Calculated properties

When TmSb (Fm-3m) is calculated with r²SCAN + spin-orbit coupling (remark: The undoped crystal's own electrons and holes change the coefficient by 10 μV/K or more up to 10²¹ per cm³ at 300 K, up to 10²¹ at 600 K and up to 10²¹ at 900 K, and the second set's often at heavier doping and lower temperature too. Those values, of which some even have their sign reversed, hang on the overlap, and on giving electrons and holes the same relaxation time. r2SCAN can close a real gap. In the DFT code and without spin-orbit coupling, HSE06 gives these bands no gap), the Seebeck coefficient at zero doping and 300 K with 1/τ(E) ∝ DOS(E) is -4 μV/K, the Seebeck coefficient at zero doping and 600 K with 1/τ(E) ∝ DOS(E) is -6 μV/K and the Seebeck coefficient at zero doping and 900 K with 1/τ(E) ∝ DOS(E) is -8 μV/K.

When Mg$_2$LaSnGe (I4mm) is calculated with PET-MAD-S 1.6 (machine-learned potential), the Hill shear modulus is 31.91 GPa, the Young's modulus (Voigt–Reuss–Hill average) is 81.73 GPa, the elastic stiffness coefficient c$_{11}$ is 116.6 GPa, the elastic stiffness coefficient c$_{12}$ is 41.38 GPa, the elastic stiffness coefficient c$_{13}$ is 35.65 GPa and the elastic stiffness coefficient c$_{33}$ is 102.4 GPa.

We ran r2SCAN meta-GGA on Yb$_2$MgS$_4$ thiospinel and found that its abs(m$_{spin}$) on Yb (SOC) is 0.67 μB.

We ran r2SCAN meta-GGA on pyrochlore Tl$_2$Ru$_2$O$_7$ and found that its formation energy relative to the convex hull is 0.0 meV/atom, its atomisation energy per atom is 4.37 eV atom⁻¹, its theoretical density is 9.00 g/cc and its spin-orbit-corrected formation energy per atom is -1.019 eV atom⁻¹.